First-principles data

Within DFT-HSE06, rhombohedral TiF3 [R-3c] is found to have a ΔE_f of -3.66 eV atom⁻¹. Experiment gives it a formation enthalpy of -1435 kJ/mol, or -3.718 eV/atom (298 K).
NH4TiOF3 [Pma2] was studied in r2SCAN+rVV10, where its energy above the ground-state hull equals 44 meV atom⁻¹, its E_coh per atom equals 4.47 eV atom⁻¹ and its density ρ equals 2.61 g/cm^3.
Ca8Co [Fm-3m] (under uniaxial strain of +1.5% in the [110] direction) was studied in DFT-HSE06, where its strain-induced change in total energy equals 0.837 meV atom⁻¹ and its σ_uniaxial (tensile > 0) equals 0.419 GPa.
Within DFT-PBEsol, CuCNS [P6_3mc] is found to have a minimum optical phonon frequency ω_min at the Γ point (imaginary modes negative) of 29.50 cm⁻¹, an orientationally averaged electronic relative permittivity ε_r,∞ of 5.038, a n_avg (long-wavelength limit, mean over directions) of 2.245 and an optical anisotropy Δn (n_e − n_o) of 0.587.
Within DFT-r2SCAN, Ti4AlPN2 [P-6m2] is found to have a maximum ρλ over the transport axes of 22.5 ×10⁻¹⁶ Ω m².
Within DFT-PBEsol, Tl2SnMg2Te4 [C2/m] is found to have a minimum optical phonon frequency ω_min at the Γ point (imaginary modes negative) of 29.09 cm⁻¹.
MoFeRh2 [I4/mmm] was studied in DFT-r2SCAN, where its number of 4d electrons per molybdenum atom in filled states equals 5.2, its molybdenum 4d band centre (filled states only, Fermi level at zero) equals -3.02 eV, its number of 3d electrons per iron atom in filled states equals 6.5, its iron 3d band centre (filled states only, Fermi level at zero) equals -3.12 eV, its number of 4d electrons per rhodium atom in filled states equals 8.2 and its rhodium 4d band centre (filled states only, Fermi level at zero) equals -3.11 eV.
The (102) surface of LuMnSi [Pnma] was studied in DFT-r2SCAN, where its surface energy σ equals 1.68 J m⁻².
AgMnVCl6 [P-31c] was studied in r2SCAN+U, where its energy above the ground-state hull equals 7 meV atom⁻¹ and its density ρ equals 3.43 g/cm^3.
Sr2Pd3Bi4 [I4/mmm] was studied in r2SCAN+rVV10, where its calculated E_g^SOC equals 0.00 eV.
FrCrSe2 [R-3m] was studied in DFT-r2SCAN, where its volume equals 27.3 Å³ per atom.
Within r2SCAN+rVV10, cubic CoAl(110) on C49 ZrSi2(021) is found to have a work of separation of 3.33 J m⁻², a minimum interfacial distance of 2.10 angstrom and a work function of CoAl minus that of ZrSi2 of 0.13 eV.